Q: What does r2SCAN+rVV10 give for C2H6ClCuN7 (P21/c, no. 14)?
A: The energy above hull is 399 meV/atom, the cohesive energy is 3.96 eV/atom and the density is 2.15 g/cm³.